- orthorhombic Sn6Sc5Y5 (Amm2, no. 38): DFT-r2SCAN average QTAIM atomic volume of Y 21.0 Å³, average QTAIM atomic volume of Sc 14.1 Å³, average QTAIM atomic volume of Sn 39.7 Å³
- monoclinic Fe3Mg2O8 (C2/m, no. 12): r2SCAN+U average QTAIM atomic volume of Mg 5.1 Å³, average QTAIM atomic volume of Fe 6.8 Å³, average QTAIM atomic volume of O 13.2 Å³
- monoclinic Au4CaBa5 (C2/m, no. 12): DFT-r2SCAN average QTAIM atomic volume of Ba 43.7 Å³, average QTAIM atomic volume of Ca 16.0 Å³, average QTAIM atomic volume of Au 45.5 Å³
- tetragonal Pt4CrSr2Ge3 (P-4m2, no. 115): DFT-r2SCAN average QTAIM atomic volume of Sr 17.4 Å³, average QTAIM atomic volume of Cr 13.0 Å³, average QTAIM atomic volume of Pt 24.5 Å³, average QTAIM atomic volume of Ge 16.6 Å³
- hexagonal FeTmO3 (P63cm, no. 185): r2SCAN+U average QTAIM atomic volume of Tm 11.8 Å³, average QTAIM atomic volume of Fe 8.9 Å³, average QTAIM atomic volume of O 13.2 Å³
- Rb2Cr4O13 (P21/c): DFT-r2SCAN average QTAIM atomic volume of Rb 25.6 Å³, average QTAIM atomic volume of Cr 7.3 Å³, average QTAIM atomic volume of O 18.1 Å³
- tetragonal PdCo2Ta (P4/mmm, no. 123): DFT-r2SCAN average QTAIM atomic volume of Ta 12.7 Å³, average QTAIM atomic volume of Co 11.8 Å³, average QTAIM atomic volume of Pd 15.7 Å³
- Rb3Tl3BaI8 (R-3m): r2SCAN+rVV10 average QTAIM atomic volume of Rb 30.5 Å³, average QTAIM atomic volume of Tl 34.5 Å³, average QTAIM atomic volume of Ba 29.4 Å³, average QTAIM atomic volume of I 57.8 Å³
- Ba3IrIn (P21/c): DFT-r2SCAN average QTAIM atomic volume of Ba 35.7 Å³, average QTAIM atomic volume of Ir 33.9 Å³, average QTAIM atomic volume of In 55.9 Å³
- orthorhombic Au3Sc (Pmmn, no. 59): DFT-r2SCAN average QTAIM atomic volume of Sc 10.2 Å³, average QTAIM atomic volume of Au 20.5 Å³
- tetragonal TaKCs2Te4 (I-42m, no. 121): r2SCAN+rVV10 average QTAIM atomic volume of Cs 40.2 Å³, average QTAIM atomic volume of K 24.9 Å³, average QTAIM atomic volume of Ta 19.1 Å³, average QTAIM atomic volume of Te 56.2 Å³
- hexagonal Pt3Y (P63/mmc, no. 194): DFT-r2SCAN average QTAIM atomic volume of Y 12.3 Å³, average QTAIM atomic volume of Pt 18.9 Å³
- AgCuCl6 (P-1): r2SCAN+rVV10 average QTAIM atomic volume of Ag 18.6 Å³, average QTAIM atomic volume of Cu 11.4 Å³, average QTAIM atomic volume of Cl 28.6 Å³
- rhombohedral SnGaPdSr (R3m, no. 160): DFT-r2SCAN average QTAIM atomic volume of Sr 21.1 Å³, average QTAIM atomic volume of Pd 25.0 Å³, average QTAIM atomic volume of Ga 21.1 Å³, average QTAIM atomic volume of Sn 32.1 Å³
- monoclinic PtRh2Mg8 (C2/m, no. 12): DFT-r2SCAN average QTAIM atomic volume of Mg 6.7 Å³, average QTAIM atomic volume of Rh 44.9 Å³, average QTAIM atomic volume of Pt 48.4 Å³
- orthorhombic NiPbTl2F6 (Pmmn, no. 59): r2SCAN+U average QTAIM atomic volume of Tl 28.5 Å³, average QTAIM atomic volume of Pb 20.9 Å³, average QTAIM atomic volume of Ni 8.7 Å³, average QTAIM atomic volume of F 14.2 Å³
- SrRu2BP (I4mm): DFT-r2SCAN average QTAIM atomic volume of Sr 18.7 Å³, average QTAIM atomic volume of Ru 18.0 Å³, average QTAIM atomic volume of B 12.2 Å³, average QTAIM atomic volume of P 19.9 Å³
- trigonal Ti4SbAs2P (P-3m1, no. 164): DFT-r2SCAN average QTAIM atomic volume of Ti 10.6 Å³, average QTAIM atomic volume of Sb 29.4 Å³, average QTAIM atomic volume of As 24.8 Å³, average QTAIM atomic volume of P 22.2 Å³
- Ba2Ag2In (C2/m): DFT-r2SCAN average QTAIM atomic volume of Ba 32.5 Å³, average QTAIM atomic volume of Ag 34.4 Å³, average QTAIM atomic volume of In 31.6 Å³
- tetragonal Al6IrBa (P4/mmm, no. 123): DFT-r2SCAN average QTAIM atomic volume of Ba 25.8 Å³, average QTAIM atomic volume of Ir 40.4 Å³, average QTAIM atomic volume of Al 16.3 Å³
- orthorhombic Zn4Au4Pd3 (Immm, no. 71): DFT-r2SCAN average QTAIM atomic volume of Pd 16.3 Å³, average QTAIM atomic volume of Au 18.8 Å³, average QTAIM atomic volume of Zn 10.9 Å³
- tetragonal Ga2ZnSc (P4/mmm, no. 123): DFT-r2SCAN average QTAIM atomic volume of Sc 11.1 Å³, average QTAIM atomic volume of Zn 16.6 Å³, average QTAIM atomic volume of Ga 19.1 Å³
- orthorhombic GaNi2Ge2 (Pmmn, no. 59): DFT-r2SCAN average QTAIM atomic volume of Ni 12.2 Å³, average QTAIM atomic volume of Ga 13.1 Å³, average QTAIM atomic volume of Ge 16.1 Å³